DFT results

Formula	Space group	Method	Remark	Result
AgZn2Al3	P2/m	r²SCAN	-	unit cell volume 94.88 Å³; number of formula units Z 1
Ba2Sr2AsSbBr2	#10	B1WC	-	unit-cell volume 294.9 Å³; number of formula units Z 1
ordered Sn0.125Si0.875	#215	PET-OMat-S (machine-learned potential)	-	conventional cell volume (8 atoms) 176.4 Å³
Ca5SiSb2	#164	r2SCAN+rVV10	-	cell volume V 269.4 Å³; number of formula units Z 1
scandium disilicate	#2	r²SCAN	-	unit cell volume (Z = 4) 513.0 Å³; volume per atom 11.66 Å³
CoNi4Si10	#166	MACE-MPA-0 (machine-learned potential)	-	unit cell volume (hexagonal axes, 45 atoms) 600.3 Å³
LaC9	#164	r²SCAN	-	unit cell volume 211.6 Å³; number of atoms in the cell 20
GaAlNP	#156	GGA-PBE	-	unit-cell volume (4 atoms) 63.73 Å³; volume per atom 15.93 Å³
SrZnSbH	#156	r²SCAN	-	volume of the unit cell (4 atoms) 85.52 Å³
Ti6ZnAl5	Cmmm	r²SCAN	-	unit cell volume 384.5 Å³; number of atoms in the cell 24; volume per atom 16.02 Å³
CuCaAlSe3	#8	GGA-PBEsol	-	cell volume 298.9 Å³; number of atoms in the cell 12; volume per atom 24.91 Å³
CdZn2STeSe	I212121	HSE	-	unit cell volume (24 atoms) 552.8 Å³
tetradymite (Bi2Te2S)	R-3m	r2SCAN+rVV10+SOC	-	volume of the conventional unit cell (hexagonal axes, 15 atoms) 475.4 Å³; volume per atom 31.69 Å³
hexagonal lanthana	#164	PBE+D3(BJ)	-	cell volume (5 atoms) 81.84 Å³
CoPt3	#166	EAM (force field)	-	unit cell volume (hexagonal axes) 168.4 Å³; number of formula units Z 3
SnGaSbS4	I-4m2	GGA-PBEsol	-	cell volume V 304.5 Å³; number of atoms in the cell 14
Ti4CN3	#139	r2SCAN-L	-	volume of the conventional unit cell (16 atoms) 154.4 Å³
Ba24ZrMo7O48	#1	r²SCAN	-	unit cell volume 1308 Å³; number of atoms in the cell 80
TaMo7N8	#156	GGA-PBE	-	volume of the unit cell 163.7 Å³; number of formula units Z 1
In5N4P	#160	GFN1-xTB (tight binding)	-	unit cell volume (hexagonal axes) 572.7 Å³; number of atoms in the cell 30; volume per atom 19.09 Å³
MgBe2P2	#164	LAK	-	volume of the conventional unit cell (Z = 1) 71.40 Å³
iron(II) telluride	#225	rVV10	not the ground state	cell volume V (8 atoms) 170.5 Å³
HfTa2Pt2S10	#12	rev-vdW-DF2	-	unit cell volume (30 atoms) 597.9 Å³
Sr2BN2(N3)	P-6m2	r²SCAN	-	cell volume V (8 atoms) 145.0 Å³
Sn2STe	#123	rSCAN	-	cell volume 114.9 Å³; number of formula units Z 1
wurtzite gallium antimonide	#186	PBE+D3(BJ)	-	volume of the conventional unit cell 117.3 Å³; number of formula units Z 2
SnGeSi	#12	GFN1-xTB (tight binding)	-	volume of the unit cell 308.8 Å³; number of atoms in the cell 12; volume per atom 25.73 Å³
Au2CoSn	#225	MACE-MPA-0 (machine-learned potential)	-	unit cell volume (Z = 4) 282.7 Å³
indium fluoride	#167	GGA-PBE	-	volume of the conventional unit cell (hexagonal axes) 388.8 Å³; number of atoms in the cell 24; volume per atom 16.20 Å³
nickel orthosilicate spinel	-	r2SCAN+U+rVV10	-	cell volume V 519.1 Å³; number of formula units Z 8; volume per atom 9.270 Å³
BaSn3	#221	r²SCAN	-	unit cell volume (Z = 1) 122.6 Å³
Li3Y2GaN4	P-3m1	r²SCAN	-	unit-cell volume 228.4 Å³; number of atoms in the cell 20; volume per atom 11.42 Å³